First-principles data

Q: What does r2SCAN give for Ir2InGa in P4/mmm, tetragonal?
A: The plasma frequency is 6.24 eV, the Fermi velocity v_F (rms) is 8.98 ×10⁵ m/s, the λ × ρ_0 is 11.8 ×10⁻¹⁶ Ω m², the ħω_p,min is 5.90 eV, the largest intraband plasma frequency is 6.85 eV and the ρ × λ (best axis) is 8.81 ×10⁻¹⁶ Ω m².